At the a dielectric-dependent hybrid + spin-orbit coupling level, the junction between LaScO3 and K0.5Na0.5NbO3 on NdScO3(001) (remark: this method failed a lab check: barrier for electrons) shows a band offset CBM(K0.5Na0.5NbO3) − CBM(LaScO3) of -3.081 eV.
At the a dielectric-dependent hybrid + spin-orbit coupling level, the junction between BiLuO3 and Ba0.5Pb0.5ZrO3 on Ba0.5Pb0.5ZrO3(001) (remark: this method failed a lab check: barrier for electrons) shows a band offset CBM(Ba0.5Pb0.5ZrO3) − CBM(BiLuO3) of 0.465 eV.
According to HSE06 + spin-orbit coupling, the junction between Hg0.625Cd0.375S0.125Te0.875 and Hg0.6875Cd0.3125Se0.1875Te0.8125 on CdS0.1875Te0.8125(110) has a band offset CBM(Hg0.6875Cd0.3125Se0.1875Te0.8125) − CBM(Hg0.625Cd0.375S0.125Te0.875) of -0.073 eV, a band offset VBM(Hg0.625Cd0.375S0.125Te0.875) − VBM(Hg0.6875Cd0.3125Se0.1875Te0.8125) of -0.029 eV, a calculated energy gap of Hg0.625Cd0.375S0.125Te0.875 of 0.161 eV and a calculated energy gap of Hg0.6875Cd0.3125Se0.1875Te0.8125 of 0.060 eV.
According to HSE06 + spin-orbit coupling, the junction between AlGaSb (50% Al) and InAs on In0.0625Ga0.9375Sb(001) has a band offset CBM(InAs) − CBM(Al0.5Ga0.5Sb) of -1.291 eV, a band offset VBM(Al0.5Ga0.5Sb) − VBM(InAs) of 0.325 eV, a calculated energy gap of Al0.5Ga0.5Sb of 1.189 eV and a calculated energy gap of InAs of 0.223 eV.
According to HSE06 + spin-orbit coupling, the junction between CdMgS (93.75% Cd) and Hg0.6875Zn0.3125S0.25Se0.75 on InP(001) has a band offset CBM(Hg0.6875Zn0.3125S0.25Se0.75) − CBM(Cd0.9375Mg0.0625S) of -0.835 eV, a band offset VBM(Cd0.9375Mg0.0625S) − VBM(Hg0.6875Zn0.3125S0.25Se0.75) of -0.851 eV, a calculated energy gap of Cd0.9375Mg0.0625S of 2.203 eV and a calculated energy gap of Hg0.6875Zn0.3125S0.25Se0.75 of 0.516 eV.
According to HSE06 + spin-orbit coupling, Al0.4375Ga0.5625N/AlN on AlN(0001) has a band offset CBM(AlN) − CBM(Al0.4375Ga0.5625N) of 0.896 eV, a calculated energy gap of Al0.4375Ga0.5625N of 4.26 eV and a calculated energy gap of AlN of 5.64 eV.